DFT results

formula & space group & theory & AFQMC cohesive energy [eV per atom] & fraction of the cohesive energy due to electron correlation [%] \\
\hline
Sn$_{2}$O$_{3}$ & R$\bar{3}$, no. 148 & AFQMC on cohesion (with the RPA's size correction) & 4.671 & 47 \\